compound  space group  case  method  remark  result
antimony(III) sulfide  -  two-dimensional (2D) nanosheet  LDA  -  directionally averaged hole effective mass (harmonic mean) 1.192 m_0
rhombohedral BaBiBrCa  R-3m  uniaxial [1-100] strain of -3%  WC  -  directionally averaged hole effective mass (harmonic mean) 1.078 m_0
triclinic C8H7BrO2  P-1  at a pressure of 6 GPa  rVV10  -  directionally averaged hole effective mass (harmonic mean) 1.918 m_0
orthorhombic F6PaRb  Cmme  at a pressure of 5 GPa  r2SCAN+D3(BJ)  doubtful: two programs disagree under rVV10  directionally averaged hole effective mass (harmonic mean) 6.798 m_0
rhombohedral nickel cyanamide  R-3m  -  r2SCAN+rVV10  -  directionally averaged hole effective mass (harmonic mean) 0.564 m_0; largest single-site spin moment (m_max) 1.510 μ_B
trigonal S5TeZr3  P31m  -  HSE06  -  directionally averaged hole effective mass (harmonic mean) 0.755 m_0
trigonal BaClPSr  P3m1  -  LDA (VWN)  doubtful  directionally averaged hole effective mass (harmonic mean) 2.515 m_0
triclinic C16H4Cl4N4  P-1  -  LDA  doubtful  directionally averaged hole effective mass (harmonic mean) 1.409 m_0
tetragonal Hf2O9Pb3Sn  P4/mmm  at a pressure of 1.5 GPa  SCAN  doubtful  directionally averaged hole effective mass (harmonic mean) 1.707 m_0
monoclinic Ag2I4Sr  C2/m  -  PBEsol  -  directionally averaged hole effective mass (harmonic mean) 0.728 m_0
K3HCl2  P-3m1  -  LDA  -  directionally averaged hole effective mass (harmonic mean) 4.594 m_0
orthorhombic AsKO6Sn2  Amm2  at a pressure of 6 GPa  PBEsol  -  directionally averaged hole effective mass (harmonic mean) 1.581 m_0
monoclinic AlGaIn2Sb4  Cm  -  r2SCAN  -  directionally averaged hole effective mass (harmonic mean) 0.070 m_0
triclinic C10H8I2F2N2Pt  P-1  at a pressure of 0.5 GPa  r2SCAN+rVV10  doubtful  directionally averaged hole effective mass (harmonic mean) 2.232 m_0
Cu2InBTe2Se2  P1  -  r2SCAN  -  directionally averaged hole effective mass (harmonic mean) 0.245 m_0; maximum phonon frequency at Γ (simulation cell) 508.6 cm^-1; enthalpy of mixing ΔH_mix from the I-4 end members Cu2InBSe4 and Cu2InBTe4 14.77 meV per atom
orthorhombic aluminum oxide chloride  Pca2_1  -  rVV10  -  directionally averaged hole effective mass (harmonic mean) 1.576 m_0
RbSeO2F  P21/m  -  r2SCAN  doubtful  directionally averaged hole effective mass (harmonic mean) 3.953 m_0
In2Al2SbAs3  Cm  -  vdW-DF-cx  doubtful: the gap is so narrow that the bands may be inverted  directionally averaged hole effective mass (harmonic mean) 0.082 m_0
tetragonal Be2P2Sr  I4/mmm  -  PBEsol  doubtful  directionally averaged hole effective mass (harmonic mean) 0.189 m_0
monoclinic Cl4Cs2F2Ti  C2/m  -  r2SCAN  doubtful  directionally averaged hole effective mass (harmonic mean) 1.835 m_0
triclinic ordered Si0.375Ge0.625O2  P1  -  r2SCAN  doubtful  directionally averaged hole effective mass (harmonic mean) 3.792 m_0
monoclinic CdHgS3Zn  Cm  -  r2SCAN  -  directionally averaged hole effective mass (harmonic mean) 0.305 m_0
monoclinic C18H16O4S2  P2_1/c  at a pressure of 2 GPa  r2SCAN+D4  -  directionally averaged hole effective mass (harmonic mean) 2.706 m_0
triclinic Br6GaK  P1  uniaxial [001] strain of -1%  r2SCAN  doubtful  directionally averaged hole effective mass (harmonic mean) 3.005 m_0
orthorhombic AlB2Ga2N5  Imm2  strained +3.6% in shear between [010] and [001]  r2SCAN  doubtful  directionally averaged hole effective mass (harmonic mean) 0.800 m_0
trigonal InO6ScW  P-31c  -  r2SCAN  doubtful  directionally averaged hole effective mass (harmonic mean) 2.048 m_0
Ruddlesden–Popper Cd2F7K3  -  -  LDA  doubtful  directionally averaged hole effective mass (harmonic mean) 1.242 m_0
monoclinic Cl6GaV2  C2/m  -  r2SCAN+rVV10  doubtful  directionally averaged hole effective mass (harmonic mean) 5.143 m_0
monoclinic Br4RbSTa  C2  -  rVV10  doubtful  directionally averaged hole effective mass (harmonic mean) 1.721 m_0
alpha-trizinc diphosphide  -  uniaxial [001] strain of -1.2%  PBEsol  doubtful: the gap is so narrow that the bands may be inverted  directionally averaged hole effective mass (harmonic mean) 0.288 m_0
wurtzite magnesium telluride  P6_3mc  strained +3.6% in shear between [1-100] and [11-20]  LDA  -  directionally averaged hole effective mass (harmonic mean) 0.483 m_0
orthorhombic AlInS2Se  Cmc2_1  -  LMBJ  -  directionally averaged hole effective mass (harmonic mean) 1.075 m_0